{"formula": "C16H12", "sg": "P21/c, monoclinic", "xc": "r2SCAN+rVV10", "n(C 2p) per atom summed over filled states": 3.1, "centre of gravity of the occupied C 2p states with respect to the top of the valence band [eV]": -5.15, "n(H 1s) per atom summed over filled states": 0.7, "centre of gravity of the occupied H 1s states with respect to the top of the valence band [eV]": -5.85}
{"formula": "Ca2Al2S2Se3", "sg": "P-3m1", "xc": "rVV10", "harmonic mean of the directional hole effective masses [m0]": 0.631, "VRH shear modulus G [GPa]": 19.44, "modulus of elasticity (Hill average) [GPa]": 49.90, "C11 [GPa]": 80.28, "C12 [GPa]": 29.92}
{"formula": "Sc4ZrPd5", "sg": "P4/mmm", "xc": "r2SCAN", "stiffness coefficient c11 [GPa]": 163, "stiffness coefficient c12 [GPa]": 105, "stiffness coefficient c13 [GPa]": 105, "stiffness coefficient c33 [GPa]": 169, "stiffness coefficient c44 [GPa]": 42.1, "stiffness coefficient c66 [GPa]": 43.6}
{"formula": "BaPuN2", "sg": "P63/mmc, hexagonal", "xc": "r2SCAN", "net magnetization [Bohr magnetons per atom]": 1.00}